First-principles data

According to EAM (force field), rhombohedral FePtNi2 (#166) has a unit cell volume (hexagonal axes) of 143.4 Å³ and a number of formula units Z of 3.
At the r²SCAN level, orthorhombic OsTe2 (#58) shows a volume of the conventional unit cell (Z = 2) of 139.4 Å³.
At the r²SCAN level, CrRhPd2 (P4/mmm) shows a cell volume (Z = 1) of 57.44 Å³.
At the GGA-PBEsol level, Mg2NbIn (P4/mmm) shows a cell volume V of 76.84 Å³ and a number of atoms in the cell of 4.
At the r²SCAN level, orthorhombic RuWO5 (#38) shows a conventional cell volume of 179.8 Å³ and a number of formula units Z of 2.
At the r2SCAN+rVV10 level, monoclinic Sr4AcAsSe4 (#11) shows a cell volume V (20 atoms) of 621.2 Å³ and a volume per atom of 31.06 Å³.
According to PET-MAD-S 1.6 (machine-learned potential), Mg3CdPd6Si2 (R3m) has a cell volume (hexagonal axes, 36 atoms) of 583.4 Å³.
According to SevenNet-l3i5 (machine-learned potential), Cd4STeSe2 (Pc) has a unit cell volume of 486.5 Å³ and a number of formula units Z of 2.
At the GGA-PBEsol level, hexagonal NiMn (#187) (remark: not the ground state; doubtful) shows a cell volume V of 20.55 Å³ and a number of atoms in the cell of 2.
According to optB88-vdW, triclinic C8H6N2O2S4 (#2) has a unit-cell volume (22 atoms) of 259.6 Å³.
According to r2SCAN+rVV10, Rh2IrPt4Cu2 (Immm) has a cell volume of 250.7 Å³ and a number of atoms in the cell of 18.
According to GGA-PBE, tetragonal LaBiGa2O6 (#123) has a cell volume V (Z = 1) of 119.5 Å³ and a volume per atom of 11.95 Å³.
According to AM05, orthorhombic CuTa (#63) has a cell volume V of 115.8 Å³, a number of atoms in the cell of 8 and a volume per atom of 14.47 Å³.
According to PET-OMat-S (machine-learned potential), body-centered cubic W has a unit-cell volume (2 atoms) of 32.34 Å³ and a volume per atom of 16.17 Å³.
According to r²SCAN, tetragonal Ga8Sb3As5 (#119) has a unit cell volume of 799.4 Å³ and a number of formula units Z of 2.
At the GGA-PBE level, cubic SrNbO3 shows a cell volume V of 66.95 Å³, a number of atoms in the cell of 5 and a volume per atom of 13.39 Å³.
At the r²SCAN level, orthorhombic MnSi6 (#63) shows a unit-cell volume (Z = 4) of 373.8 Å³.
At the GGA-PBEsol level, trigonal Sc3HfAl8 (#156) shows a conventional cell volume (Z = 1) of 210.2 Å³.
According to WC, monoclinic Cd3Zn2TeSe4 (#8) has a volume of the conventional unit cell (20 atoms) of 542.0 Å³.
At the vdW-DF2 level, monoclinic Ba2LaN2 (#12) shows a conventional cell volume (Z = 2) of 291.4 Å³.
According to r2SCAN+rVV10, Ag2SnTe2Se (Cmc21) has a conventional cell volume of 743.5 Å³, a number of atoms in the cell of 24 and a volume per atom of 30.98 Å³.
According to GGA-PBEsol, B2 MgLi has a conventional cell volume (2 atoms) of 39.70 Å³.
At the r²SCAN level, tetragonal Na3TaS4 (#121) shows a volume of the unit cell (Z = 2) of 449.6 Å³.
At the optB86b-vdW level, tetragonal CsAgI2 (#129) shows a cell volume V of 330.5 Å³ and a number of atoms in the cell of 8.
At the GGA-PBEsol level, trigonal SrMgZn2Al2 (#164) shows a unit cell volume (Z = 1) of 125.2 Å³.
At the vdW-DF2 level, rhombohedral HfMnCu3Zn (#160) (remark: not the ground state) shows a unit cell volume (hexagonal axes, Z = 3) of 275.1 Å³.
According to PET-OMat-S (machine-learned potential), monoclinic Ti3Ta2NbC6 (#12) has a unit-cell volume (24 atoms) of 258.4 Å³.
At the r²SCAN level, rhombohedral Ga2Al3N5 (#160) shows a unit cell volume (hexagonal axes) of 324.2 Å³, a number of formula units Z of 3 and a volume per atom of 10.81 Å³.
At the r²SCAN level, monoclinic IrGe2 (#12) shows a unit cell volume of 197.0 Å³ and a number of atoms in the cell of 12.
According to GGA-PBEsol, trigonal PbSi2CGe2 (#156) has a unit-cell volume (6 atoms) of 108.8 Å³ and a volume per atom of 18.13 Å³.
At the r2SCAN+rVV10 level, orthorhombic InC (#28) shows a conventional cell volume of 1398 Å³, a number of formula units Z of 40 and a volume per atom of 17.47 Å³.
At the r²SCAN level, Fe2AlSi (Fm-3m) shows a cell volume V of 170.9 Å³ and a number of atoms in the cell of 16.